First-principles data

[r2SCAN+rVV10] O8Sn2W3 (R3m, No. 160), spin polarization neglected: density = 7.85 g/cm³, cohesive energy = 6.14 eV/atom
[DFT (r2SCAN)] AlCuFe4S8 (F-43m, No. 216): density = 3.81 g/cm³, energy above competing phases = 87 meV/atom, cohesive energy = 4.14 eV/atom, states at Fermi level = 0.33 per eV per atom
[r2SCAN+rVV10] Ge2O5Sn (P-1, No. 2): density = 5.87 g/cm³, energy above competing phases = 52 meV/atom, cohesive energy = 4.98 eV/atom
[DFT (r2SCAN)] AlGaPtYb (Pnma, No. 62): density = 10.36 g/cm³, energy above competing phases = 24 meV/atom, cohesive energy = 4.50 eV/atom, states at Fermi level = 0.85 per eV per atom
[DFT (r2SCAN)] Ag2GeHgSe3Te (P1, No. 1): density = 6.43 g/cm³, energy above competing phases = 19 meV/atom, cohesive energy = 2.71 eV/atom
[r2SCAN+rVV10] chalcopyrite CdSnP2 (I-42d): density = 4.83 g/cm³, energy above competing phases = -31 meV/atom, cohesive energy = 3.13 eV/atom [observed: density 4.86 g/cm³ (chalcopyrite, from lattice constants)]
[DFT (r2SCAN)] HfOs4Pt (F-43m, No. 216): density = 19.62 g/cm³, mean distance to the nearest neighbour = 2.703 Å, lattice constant a = 7.268 Å, mean distance from the Os site to its 6 nearest neighbours = 2.570 Å
[DFT (r2SCAN)] Li8N12W6Zr (C2/m, No. 12): density = 9.44 g/cm³, energy above competing phases = 34 meV/atom, cohesive energy = 5.50 eV/atom, states at Fermi level = 0.02 per eV per atom
[DFT (r2SCAN)] CoGa3Mn2 (P4/mmm, No. 123): density = 7.88 g/cm³, energy above competing phases = 31 meV/atom, cohesive energy = 3.49 eV/atom, states at Fermi level = 0.35 per eV per atom
[a learned potential] (Al2O3)0.321(SiO2)0.507(Y2O3)0.172 glass: density = 3.255 g/cm³, number density = 76.615 atoms/nm³, mean coordination of the cations = 4.729
[r2SCAN+rVV10] In3MgN3O (Pmc21, No. 26): density = 6.04 g/cm³, energy above competing phases = 124 meV/atom, cohesive energy = 4.12 eV/atom
[DFT (r2SCAN)] AuRhZr6 (Pm-3, No. 200) (remark: elastically unstable): density = 8.61 g/cm³
[DFT (r2SCAN)] 6H-perovskite Ba3O9Ru2Yb: density = 7.16 g/cm³
[r2SCAN+rVV10] Ge29Si13Te42Se16 glass (at.%) (remark: a learned potential made the glass): density = 4.76 g/cm³
[DFT (r2SCAN)] AuPdSn8 (C222, No. 21), (1+1) SL: density = 8.385 g/cm³, mean distance to the nearest neighbour = 2.816 Å, lattice constant a = 6.499 Å, lattice constant b = 11.69 Å, lattice constant c = 6.533 Å, mean distance from Au to its 8 nearest neighbours = 2.896 Å
[r2SCAN+U] Nb2NiO6 (P21/c, No. 14): density = 5.51 g/cm³, energy above competing phases = 23 meV/atom